First-principles data

compound & symmetry & method & result \\
\hline
Y₃Co₂Zn & P4/mmm & r²SCAN+rVV10 & conventional cell volume (6 atoms) 122.1 Å³ \\
Cs₂Sn₂O₃ & P2₁ & r2SCAN & unit-cell volume (Z = 2) 369.0 Å³; volume per atom 26.36 Å³ \\
Sc4Tl2O & I4/mmm & r2SCAN & unit-cell volume 284.8 Å³; number of atoms in the cell 14 \\
CSi₅ & C2/m & PET-OMAD-S (machine-learned potential) & unit-cell volume 402.9 Å³; number of atoms in the cell 24 \\